crystal, symmetry, method, remark, result
monoclinic potassium lithium cadmium oxide (KLiCdO₂), No. 12, r²SCAN+rVV10, -, unit cell volume 301.5 Å³; number of formula units Z 4
hexagonal Al₃NiPdPtZr₃, No. 174, MACE-MPA-0 (machine-learned potential), -, conventional cell volume (Z = 1) 155.6 Å³; volume per atom 17.29 Å³
monoclinic O₅SbV, No. 14, r²SCAN+rVV10, -, unit cell volume (28 atoms) 301.3 Å³
rhombohedral AsSb, No. 160, DFT (LDA), -, "unit cell volume (hexagonal axes, 6 atoms) 146.8 Å³"
cubic iridium oxide (IrO₂), No. 205, DFT (r2SCAN), -, unit cell volume 116.3 Å³; number of formula units Z 4
LiMnS2, I-42d, DFT (r2SCAN), -, conventional cell volume (Z = 4) 326.1 Å³; volume per atom 20.38 Å³
delafossite CuInO2, R-3m, hybrid DFT (HSE06), -, volume of the unit cell (hexagonal axes) 164.5 Å³; number of formula units Z 3
rhombohedral Hg₃Mn₄S₃Te₄, No. 160, DFT (r2SCAN), -, "volume of the unit cell (hexagonal axes, 42 atoms) 1226 Å³"
tetragonal Nb₅MnPt₄ intermetallic, No. 123, hybrid DFT (HSE06), -, cell volume (10 atoms) 157.1 Å³
SrPbSn2O6, I-42m, MACE-MPA-0 (machine-learned potential), -, cell volume (Z = 2) 276.6 Å³
triclinic zirconium titanium sulfide (ZrTiS₄), No. 2, DFT (r2SCAN), -, conventional cell volume 231.5 Å³; number of formula units Z 2
orthorhombic yttrium platinum silicide (Y₃Pt₄Si₄), No. 71, DFT (r2SCAN), -, unit cell volume 388.5 Å³; number of atoms in the cell 22; volume per atom 17.66 Å³
6H-SZn, -, DFT (LDA), -, unit cell volume 221.7 Å³; number of atoms in the cell 12
orthorhombic Br₃ClCo₂, No. 25, r²SCAN+U+rVV10, -, volume of the unit cell (6 atoms) 162.1 Å³; volume per atom 27.01 Å³
trigonal BaCaCu₂Ga₂ intermetallic, No. 164, vdW-DF3-opt1, -, cell volume 133.1 Å³; number of atoms in the cell 6
hexagonal ClScSe, No. 186, r²SCAN+D3(BJ), -, cell volume (6 atoms) 148.6 Å³
rhombohedral In₂Sb₂Te₅, No. 166, r²SCAN+rVV10, -, "volume of the unit cell (hexagonal axes, 27 atoms) 926.4 Å³"
trigonal sodium silver palladium fluoride (NaAgPdF₆), No. 149, r²SCAN+rVV10, -, unit cell volume 128.0 Å³; number of formula units Z 1
rhombohedral bismuth indium fluoride (BiInF₆), No. 148, DFT-PBEsol, doubtful: it relaxed to a cell whose proportions differ from the given one's by over 8%, "unit cell volume (hexagonal axes, 24 atoms) 427.2 Å³"
trigonal Mg₅Se₂Te₄Zn, No. 156, r²SCAN0, -, unit cell volume (Z = 1) 358.4 Å³
Ag5Al, Cmmm, EAM (force field), -, unit cell volume 203.3 Å³; number of formula units Z 2
BaCu, P63/mmc, DFT-PBE, -, volume of the unit cell (8 atoms) 291.3 Å³
K3MoTe4, I-43m, MACE-MPA-0 (machine-learned potential), -, unit cell volume 640.7 Å³; number of formula units Z 2
rhombohedral silver copper technetium chloride (AgCuTcCl₆), No. 146, rVV10, -, "volume of the unit cell (hexagonal axes, 27 atoms) 596.0 Å³; volume per atom 22.08 Å³"
tetragonal indium gallium aluminum antimonide (InGaAl₂Sb₄), No. 111, DFT-PBEsol, -, conventional cell volume 241.8 Å³; number of formula units Z 1; volume per atom 30.23 Å³
cubic Ta₃Nb intermetallic, No. 225, SevenNet-l3i5 (machine-learned potential), -, unit cell volume (16 atoms) 293.2 Å³; volume per atom 18.33 Å³
tetragonal As₃CuSi₃Zr₃, No. 129, DFT (r2SCAN), -, unit cell volume 347.0 Å³; number of atoms in the cell 20; volume per atom 17.35 Å³
trigonal Cs₂O₈P₂Zr, No. 164, r²SCAN+rVV10, -, unit cell volume (Z = 1) 240.0 Å³
Cu10Zn8InSn, I4/mmm, DFT (r2SCAN), -, volume of the conventional unit cell 535.6 Å³; number of atoms in the cell 40; volume per atom 13.39 Å³
trigonal barium platinum tungsten oxide (BaPtWO₆), No. 149, r²SCAN+rVV10, -, volume of the conventional unit cell (9 atoms) 136.5 Å³
trigonal H₈K₂SiZn, No. 156, r²SCAN+D3(BJ), -, unit cell volume (12 atoms) 205.3 Å³
γ'-CMo, No. 194, r²SCANh, -, conventional cell volume 82.88 Å³; number of formula units Z 4